magnesium zinc telluride MgZnTe2 (space group Pmn2_1) | r²SCAN+rVV10, harmonic, at constant volume | CV(298 K) from r2SCAN harmonic phonons: 94.8 J/(mol K)
NaB3N (space group P-3m1) | r²SCAN, harmonic, at constant volume | CV(298 K) from r2SCAN harmonic phonons: 67.0 J/(mol K)
HgIn4P4S (space group R3m) | r²SCAN, harmonic, at constant volume | CV(298 K) from r2SCAN harmonic phonons: 227 J/(mol K)
barium bismuth nitride Ba3BiN (space group P6_3/mmc) | r²SCAN, harmonic, at constant volume | CV(298 K) from r2SCAN harmonic phonons: 119.5 J/(mol K)
CsSc7Ir6Pt2Al3Te2 (space group Pmmm) | r²SCAN, harmonic, at constant volume | CV(298 K) from r2SCAN harmonic phonons: 487 J/(mol K)
strontium platinum phosphide Sr2Pt8P (space group Amm2) | r²SCAN, harmonic, at constant volume | CV(298 K) from r2SCAN harmonic phonons: 262 J/(mol K)
GeTeS (space group P2_1/c) | r²SCAN+D4, harmonic, at constant volume | CV(298 K) from r2SCAN harmonic phonons: 69.0 J/(mol K)
IrPS (space group Pmn2_1) | r²SCAN, harmonic, at constant volume | CV(298 K) from r2SCAN harmonic phonons: 61.8 J/(mol K)
CaY2Po4 (space group C2/m) | r²SCAN+rVV10, harmonic, at constant volume | CV(298 K) from r2SCAN harmonic phonons: 170.8 J/(mol K)
neodymium aluminum nitride Nd8Al3N6 (space group P-3m1) | r²SCAN, harmonic, at constant volume | CV(298 K) from r2SCAN harmonic phonons: 377 J/(mol K)
NiSbAs (space group Pmn21) | r²SCAN+rVV10, harmonic, at constant volume | CV(298 K) from r2SCAN harmonic phonons: 70.2 J/(mol K)
Zr7N6Cl2 (space group P-3m1) | r²SCAN+rVV10, harmonic, at constant volume | CV(298 K) from r2SCAN harmonic phonons: 306 J/(mol K)
Tb3Sb2Te (space group C2/c) | r²SCAN+rVV10, harmonic, at constant volume | CV(298 K) from r2SCAN harmonic phonons: 145.8 J/(mol K)
zirconium zinc oxide Zr3ZnO (space group Cmcm) | r²SCAN, harmonic, at constant volume | CV(298 K) from r2SCAN harmonic phonons: 113.0 J/(mol K)
hexagonal InGaO3 (space group P6_3/mmc) | r²SCAN, harmonic, at constant volume | CV(298 K) from r2SCAN harmonic phonons: 95.5 J/(mol K)
Sr2C12HF (space group P-6m2), element: Sr | r²SCAN, harmonic, at constant volume | CV(298 K) from r2SCAN harmonic phonons: 189 J/(mol K)
magnesium metasilicate (MgSiO3) (space group C2/m) | r²SCAN, harmonic, at constant volume | CV(298 K) from r2SCAN harmonic phonons: 80.5 J/(mol K); vs observed: MgSiO3 (phase not stated): heat capacity = 19.45 cal/(mol K) (298.15 K)
Ca3BN3 (space group P4/mmm) | r²SCAN, harmonic, at constant volume | CV(298 K) from r2SCAN harmonic phonons: 132.3 J/(mol K)
TlPbZrTaO6 (space group Aem2), element: Zr | r²SCAN, harmonic, at constant volume | CV(298 K) from r2SCAN harmonic phonons: 208 J/(mol K)
Ba7In4HfTa4O24 (space group R3m) | r²SCAN, harmonic, at constant volume | CV(298 K) from r2SCAN harmonic phonons: 824 J/(mol K)
ZnTeO4 (space group P2/c) | r²SCAN+rVV10, harmonic, at constant volume | CV(298 K) from r2SCAN harmonic phonons: 110.4 J/(mol K)
MoRu2 intermetallic (space group C2/m) | r²SCAN, harmonic, at constant volume | CV(298 K) from r2SCAN harmonic phonons: 70.2 J/(mol K)
scandium arsenide Sc4As3 (space group I-43d) | r²SCAN, harmonic, at constant volume | CV(298 K) from r2SCAN harmonic phonons: 163.8 J/(mol K)
scandium hafnium nitride Sc3HfN4 (space group Pm-3m) | r²SCAN, harmonic, at constant volume | CV(298 K) from r2SCAN harmonic phonons: 150.4 J/(mol K)